Computed values

- BiRhSb in #14: DFT (r2SCAN) (remark: only rough, in a semimetal) median-to-maximum ratio of the plasma frequencies along the three principal axes 0.99